First-principles data

When triclinic C₁₄H₁₀F₆N₂ (P1̄, #2) is calculated with r2SCAN+rVV10, the energy above hull is 393 meV/atom, the cohesive energy is 4.93 eV/atom and the density is 1.64 g/cm³.

We ran r²SCAN on hexagonal V₄NiGeC₂ (P6̄m2, #187) and found that its plasma frequency is 3.27 eV, its rms Fermi velocity is 3.10 ×10⁵ m/s, its resistivity times mean free path is 14.9 ×10⁻¹⁶ Ω m², its lowest plasma frequency is 1.87 eV, its highest plasma frequency is 3.79 eV and its resistivity times mean free path along best axis is 11.3 ×10⁻¹⁶ Ω m².

We ran r²SCAN on tetragonal Ni₅GaP (P4/mmm, #123) and found that its shear modulus is 99.4 GPa, its Young's modulus is 257 GPa, its Poisson ratio is 0.29, its density is 8.31 g/cm³, its hydrostatic bulk modulus is 207 GPa and its universal anisotropy index is 0.16.

We ran r²SCAN on Mn3B (P21/m) and found that its net magnetic moment is 0.73 μB per atom.